DFT results

When BaPdSi₃ (space group I4mm) is calculated with r2SCAN, the vibrational contribution to the free energy at 50 K is 34 meV/atom, the vibrational contribution to the free energy at 100 K is 31 meV/atom, the vibrational contribution to the free energy at 200 K is 13 meV/atom, the vibrational contribution to the free energy at 298 K is -14 meV/atom, the vibrational contribution to the free energy at 600 K is -142 meV/atom and the vibrational contribution to the free energy at 1000 K is -370 meV/atom.

When ZnH2Se2O8 (space group P21/c) is calculated with r2SCAN, the vibrational contribution to the free energy at 50 K is 108 meV/atom, the vibrational contribution to the free energy at 100 K is 106 meV/atom, the vibrational contribution to the free energy at 200 K is 97 meV/atom, the vibrational contribution to the free energy at 298 K is 80 meV/atom, the vibrational contribution to the free energy at 600 K is 0.0 meV/atom and the vibrational contribution to the free energy at 1000 K is -157 meV/atom.

We ran r²SCAN+U on Sr4FeRuO8 (space group Cmmm) and found that its vibrational contribution to the free energy at 50 K is 54 meV/atom, its vibrational contribution to the free energy at 100 K is 52 meV/atom, its vibrational contribution to the free energy at 200 K is 40 meV/atom, its vibrational contribution to the free energy at 298 K is 19 meV/atom, its vibrational contribution to the free energy at 600 K is -82 meV/atom and its vibrational contribution to the free energy at 1000 K is -273 meV/atom.

We ran r²SCAN+U on MgNiO₂ (space group P4/mmm) and found that its vibrational contribution to the free energy at 50 K is 68 meV/atom, its vibrational contribution to the free energy at 100 K is 67 meV/atom, its vibrational contribution to the free energy at 200 K is 62 meV/atom, its vibrational contribution to the free energy at 298 K is 49 meV/atom, its vibrational contribution to the free energy at 600 K is -26 meV/atom and its vibrational contribution to the free energy at 1000 K is -182 meV/atom.